With MACE-MPA-0 (machine-learned potential), we obtain for Co2B (I4/mcm) a cell volume V of 103.5 Å³ and a number of formula units Z of 4.
With DFT (r2SCAN), we obtain for La2Mg4IrAu (Amm2, no. 38) a volume of the unit cell (16 atoms) of 380.5 Å³ and a volume per atom of 23.78 Å³.
Calculations on Mg2CdO3 (P4_2/mmc, no. 131) with PET-MAD-S 1.6 (machine-learned potential) yield a unit cell volume (Z = 2) of 195.4 Å³ and a volume per atom of 16.29 Å³.
With DFT (r2SCAN), we obtain for Sr3Zn4Ge4 (Immm, no. 71) a volume of the conventional unit cell (22 atoms) of 491.9 Å³ and a volume per atom of 22.36 Å³.
With hybrid DFT (HSE06), we obtain for 2H-BaNiO3 a cell volume V (10 atoms) of 131.8 Å³ and a volume per atom of 13.18 Å³.
With r²SCANh, we obtain for Bi7GaSi8O28 (C2, no. 5) a cell volume of 1155 Å³ and a number of atoms in the cell of 88.
With HSE06+D3(BJ), we obtain for Sc2SiGeTe6 (R3, no. 146) a volume of the conventional unit cell (hexagonal axes) of 854.5 Å³ and a number of atoms in the cell of 30.
With DFT (LDA), we obtain for AlB2N3 (Fmm2, no. 42) a volume of the conventional unit cell of 251.9 Å³, a number of formula units Z of 4 and a volume per atom of 10.50 Å³.
With hybrid DFT (HSE06), we obtain for ZrRh2Ga (Immm, no. 71) a unit cell volume of 123.1 Å³ and a number of formula units Z of 2.
With DFT-PBEsol, we obtain for Ti2V2ZnAlC2 (Imm2) a cell volume V of 399.6 Å³, a number of atoms in the cell of 32 and a volume per atom of 12.49 Å³.
With DFT (r2SCAN), we obtain for Mn2FeCo3Si3 (Amm2) a unit cell volume (Z = 2) of 211.9 Å³.
Calculations on Ba3GeO5 (I4/mcm, no. 140) with DFT-PBE yield a unit cell volume (Z = 4) of 645.1 Å³.